DFT results

r²SCAN run on Al12Sc7Y9La3SbO48(11-20) surface (R3) finished: surface energy per unit area = 1.5 J m-2
r²SCAN+rVV10 run on SnBiSe3 (P2_1/m) finished: shear modulus G = 13.9 GPa, Young's modulus E = 37.0 GPa, Poisson ratio = 0.33, density = 6.56 g/cm3, bulk modulus of elasticity = 35.1 GPa, elastic anisotropy (universal index) = 1.1
r²SCAN run on GdB2/ZnO(000-1) interface finished: interfacial energy γ = -4.48 J m-2
G₀W₀@r²SCAN run on Th4B2C4O (C2/m) finished: G0W0 electron lifetime at 2 eV = 6.5 fs, G0W0 electron inelastic mean free path at 2 eV = 1.3 nm, G0W0 electron inelastic mean free path at 5 eV = 0.3 nm, inelastic lifetime τ of 2 eV holes in the G0W0 approximation = 5.7 fs, hole IMFP at 2 eV (G0W0) = 1.3 nm
r²SCAN run on hexagonal K2SiF6 (P6_3mc) finished: ΔE_hull = 0.0 meV/atom, cohesive energy per atom = 4.71 eV/atom, density = 2.95 g/cm3 [lab value: K2SiF6 (cubic, Fm-3m): density = 2.67 g/cm³ (290 K)]
HSE06 run on MnI3 (C2/m) finished: computed bandgap E_g for a single spin orientation = 3.26 eV
r²SCAN+U run on Fe5CrP6O24 (R3) finished: C11 = 261 GPa, C12 = 136 GPa, C13 = 104 GPa, C33 = 219 GPa, C44 = 56.3 GPa, C14 = 2.6 GPa
r²SCAN+rVV10 with HSE06 band edges run on 2H-MoTe2, N(Te) finished: number of unpaired electrons (q = 0) = 1, number of unpaired electrons (q = -1) = 0.00